Calculated properties

[RPBE] B2 RuAl in Pm-3m: conventional cell volume (2 atoms) = 27.58 Å³
[r²SCAN] Sr2In3Al in P3m1, No. 156: cell volume (6 atoms) = 172.0 Å³, volume per atom = 28.66 Å³
[PET-OMAD-S+D3(BJ) (machine-learned potential)] AsS2 in C2/m, No. 12 (remark: doubtful: it relaxed to a cell whose proportions differ from the given one's by over 8%): volume of the conventional unit cell = 245.5 Å³, number of formula units Z = 4
[PBEsol] Ag2Ga2SeTe3 in C2, No. 5: unit cell volume (16 atoms) = 453.9 Å³
[r2SCAN+rVV10] Sn6Te5Se in C2/m: unit cell volume (Z = 2) = 740.6 Å³
[r2SCAN+rVV10] Sn(OH)Br in P4_2/nmc, No. 137: unit cell volume (Z = 8) = 683.5 Å³
[PET-OMAD-S (machine-learned potential)] Be in Fm-3m: volume of the unit cell (4 atoms) = 31.69 Å³
[HSE06] HgAsP in P4_12_12, No. 92: cell volume V = 607.2 Å³, number of formula units Z = 8
[r²SCAN] Sc2HfN in Immm, No. 71: volume of the unit cell = 145.0 Å³, number of atoms in the cell = 8
[PBE] Ti3Ta5C4 in P3m1, No. 156: unit cell volume (12 atoms) = 162.5 Å³
[LDA] CsBC in P-6m2: cell volume V = 42.09 Å³, number of formula units Z = 1
[PBEsol] Ti2Al3 in C2/m, No. 12: unit-cell volume (80 atoms) = 1256 Å³